First-principles data

According to r2SCAN, VPu3Na4S8 [R-3m, rhombohedral] has a formation energy relative to the convex hull of 22 meV per atom, an energy of cohesion of 4.41 eV/atom, a density of states at the Fermi level of 0.65 per eV per atom, a Sommerfeld constant without mass enhancement of 24.6 mJ/(mol K²), a ρ of 5.25 g/cm^3 and an E_form (SOC) of -1.758 eV/atom.
According to r2SCAN, ZrY3 [P-6m2, hexagonal] has a formation energy relative to the convex hull of 78 meV per atom, an energy of cohesion of 4.44 eV/atom, a density of states at the Fermi level of 0.77 per eV per atom, a Sommerfeld constant without mass enhancement of 7.24 mJ/(mol K²) and a ρ of 4.86 g/cm^3.
According to r2SCAN, Ni6Mo2P3 [Pmmn, orthorhombic] has a formation energy relative to the convex hull of 0.0 meV per atom, an energy of cohesion of 4.97 eV/atom, a density of states at the Fermi level of 0.62 per eV per atom, a Sommerfeld constant without mass enhancement of 16.1 mJ/(mol K²) and a ρ of 8.36 g/cm^3. In experiments on Ni6Mo2P3 (orthorhombic), the density is 7.63 g/cm³ (directly measured density).
According to r2SCAN, Zr2Ti5Co2Rh [P4/mbm] has a formation energy relative to the convex hull of 57 meV per atom, an energy of cohesion of 5.30 eV/atom, a density of states at the Fermi level of 0.91 per eV per atom, a Sommerfeld constant without mass enhancement of 21.4 mJ/(mol K²) and a ρ of 6.52 g/cm^3.
At the r2SCAN level, UNi2Rb2S4 [C2/m, monoclinic] shows a formation energy relative to the convex hull of 31 meV per atom, an energy of cohesion of 4.38 eV/atom, a density of states at the Fermi level of 0.46 per eV per atom, a Sommerfeld constant without mass enhancement of 9.81 mJ/(mol K²), a ρ of 5.27 g/cm^3 and an E_form (SOC) of -1.257 eV/atom.
According to r2SCAN, InZn4Ag3 [Pmma, orthorhombic] has a formation energy relative to the convex hull of 67 meV per atom, an energy of cohesion of 2.10 eV/atom, a density of states at the Fermi level of 0.25 per eV per atom, a Sommerfeld constant without mass enhancement of 4.72 mJ/(mol K²) and a ρ of 8.84 g/cm^3.
At the r2SCAN level, Np5Ge4 [P63/mcm, hexagonal] shows a formation energy relative to the convex hull of 71 meV per atom, an energy of cohesion of 4.75 eV/atom, a density of states at the Fermi level of 1.20 per eV per atom, a Sommerfeld constant without mass enhancement of 25.47 mJ/(mol K²), a ρ of 11.63 g/cm^3 and an E_form (SOC) of -0.563 eV/atom.
At the r2SCAN level, Zn2Au3Ag2 [Immm, orthorhombic] shows a formation energy relative to the convex hull of 66 meV per atom, an energy of cohesion of 2.81 eV/atom, a density of states at the Fermi level of 0.27 per eV per atom, a Sommerfeld constant without mass enhancement of 4.41 mJ/(mol K²), a ρ of 13.32 g/cm^3 and an E_form (SOC) of -0.102 eV/atom.
According to r2SCAN, ordered Sr1.5Ca3.5Ag2 [C2/m, monoclinic] has a formation energy relative to the convex hull of 51 meV per atom, an energy of cohesion of 2.39 eV/atom, a density of states at the Fermi level of 0.83 per eV per atom, a Sommerfeld constant without mass enhancement of 13.65 mJ/(mol K²) and a ρ of 3.27 g/cm^3.
At the r2SCAN level, Ga3CuEu [I4mm, tetragonal] shows a formation energy relative to the convex hull of 0.0 meV per atom, an energy of cohesion of 3.41 eV/atom, a density of states at the Fermi level of 0.52 per eV per atom, a Sommerfeld constant without mass enhancement of 6.15 mJ/(mol K²) and a ρ of 7.53 g/cm^3.
According to r2SCAN+rVV10, LaBa4S5 [I4/m, tetragonal] has a formation energy relative to the convex hull of 32 meV per atom, an energy of cohesion of 5.27 eV/atom, a density of states at the Fermi level of 0.26 per eV per atom, a Sommerfeld constant without mass enhancement of 6.2 mJ/(mol K²) and a ρ of 4.59 g/cm^3.
At the r2SCAN level, AgCuPt [I4mm, tetragonal] shows a formation energy relative to the convex hull of 74 meV per atom, an energy of cohesion of 4.20 eV/atom, a density of states at the Fermi level of 0.35 per eV per atom, a Sommerfeld constant without mass enhancement of 2.49 mJ/(mol K²), a ρ of 13.88 g/cm^3 and an E_form (SOC) of -0.035 eV/atom.
At the r2SCAN level, Y2PdAu3Al4 [P-4m2] shows a formation energy relative to the convex hull of 16 meV per atom, an energy of cohesion of 4.53 eV/atom, a density of states at the Fermi level of 0.44 per eV per atom, a Sommerfeld constant without mass enhancement of 10.5 mJ/(mol K²), a ρ of 8.52 g/cm^3 and an E_form (SOC) of -0.857 eV/atom.
At the r2SCAN level, Al7Zn5Ca [Imm2, orthorhombic] shows a formation energy relative to the convex hull of 69 meV per atom, an energy of cohesion of 2.74 eV/atom, a density of states at the Fermi level of 0.37 per eV per atom, a Sommerfeld constant without mass enhancement of 11.3 mJ/(mol K²) and a ρ of 4.28 g/cm^3.
According to r2SCAN+rVV10, Te3Se [Pmmn] has a formation energy relative to the convex hull of 117 meV per atom, an energy of cohesion of 2.45 eV/atom, a density of states at the Fermi level of 0.24 per eV per atom, a Sommerfeld constant without mass enhancement of 2.28 mJ/(mol K²), a ρ of 6.31 g/cm^3 and an E_form (SOC) of 0.102 eV/atom.
According to r2SCAN, MnNiCuSe4 [Imma, orthorhombic] has a formation energy relative to the convex hull of 18 meV per atom, an energy of cohesion of 3.60 eV/atom, a density of states at the Fermi level of 0.41 per eV per atom, a Sommerfeld constant without mass enhancement of 6.72 mJ/(mol K²) and a ρ of 6.06 g/cm^3.
According to r2SCAN, ordered Ba0.5Ca0.5GaAl [P-3m1, trigonal] has a formation energy relative to the convex hull of 33 meV per atom, an energy of cohesion of 3.27 eV/atom, a density of states at the Fermi level of 0.47 per eV per atom, a Sommerfeld constant without mass enhancement of 3.33 mJ/(mol K²) and a ρ of 3.86 g/cm^3.
At the r2SCAN level, La2Co2Cl [P-6m2] shows a formation energy relative to the convex hull of 0.0 meV per atom, an energy of cohesion of 4.56 eV/atom, a density of states at the Fermi level of 0.60 per eV per atom, a Sommerfeld constant without mass enhancement of 7.10 mJ/(mol K²) and a ρ of 6.02 g/cm^3.
According to r2SCAN, In3ZnLa2 [Fmmm, orthorhombic] has a formation energy relative to the convex hull of 26 meV per atom, an energy of cohesion of 3.36 eV/atom, a density of states at the Fermi level of 0.62 per eV per atom, a Sommerfeld constant without mass enhancement of 8.70 mJ/(mol K²) and a ρ of 6.98 g/cm^3.
At the r2SCAN level, CrMn2Na3Se6 [C2/m, monoclinic] shows a formation energy relative to the convex hull of 6 meV per atom, an energy of cohesion of 3.40 eV/atom, a density of states at the Fermi level of 0.32 per eV per atom, a Sommerfeld constant without mass enhancement of 8.9 mJ/(mol K²) and a ρ of 4.61 g/cm^3.
According to r2SCAN, La2Pd2Ag [P4/mbm] has a formation energy relative to the convex hull of 10 meV per atom, an energy of cohesion of 4.50 eV/atom, a density of states at the Fermi level of 0.74 per eV per atom, a Sommerfeld constant without mass enhancement of 8.70 mJ/(mol K²) and a ρ of 8.21 g/cm^3.
According to r2SCAN, La5RuAg2 [Pbam] has a formation energy relative to the convex hull of 9 meV per atom, an energy of cohesion of 4.23 eV/atom, a density of states at the Fermi level of 0.92 per eV per atom, a Sommerfeld constant without mass enhancement of 17.36 mJ/(mol K²) and a ρ of 7.03 g/cm^3.
At the r2SCAN level, ZnIr2Sc2 [C2/c, monoclinic] shows a formation energy relative to the convex hull of 123 meV per atom, an energy of cohesion of 5.57 eV/atom, a density of states at the Fermi level of 0.35 per eV per atom, a Sommerfeld constant without mass enhancement of 4.20 mJ/(mol K²), a ρ of 10.1 g/cm^3 and an E_form (SOC) of -0.807 eV/atom.
At the r2SCAN level, Sn6CaSr2 [C2/m, monoclinic] shows a formation energy relative to the convex hull of 123 meV per atom, an energy of cohesion of 3.27 eV/atom, a density of states at the Fermi level of 0.41 per eV per atom, a Sommerfeld constant without mass enhancement of 8.73 mJ/(mol K²), a ρ of 5.51 g/cm^3 and an E_form (SOC) of -0.463 eV/atom.